Simulation summary

1. TaV3Mo4 [Pmmm, no. 47]: DFT (PBEsol) unit cell volume (8 atoms) 117.0 Å³
2. zirconium(IV) selenide [Pca2_1, no. 29]: GFN1-xTB (tight binding) unit cell volume 275.0 Å³, number of formula units Z 4
3. TlBO3 [Cmcm, no. 63]: r²SCAN+rVV10 unit cell volume (20 atoms) 237.2 Å³
4. Pt6CuSn [Fm-3m, no. 225]: r2SCAN meta-GGA unit cell volume 493.1 Å³, number of atoms in the cell 32
5. Sr3ZnO4 [Pm-3m, no. 221]: MACE-MPA-0 (machine-learned potential) unit cell volume (Z = 1) 128.2 Å³
6. Zn2SeTe [P3m1]: Stillinger-Weber (force field) unit cell volume 102.6 Å³, number of atoms in the cell 4
7. RbLiCdS2 [P3m1, no. 156]: r2SCAN meta-GGA unit cell volume 123.3 Å³, number of atoms in the cell 5
8. Sn4CdHg3Se8 [R3m, no. 160]: HSE06+D3 unit cell volume (hexagonal axes) 1480 Å³, number of formula units Z 3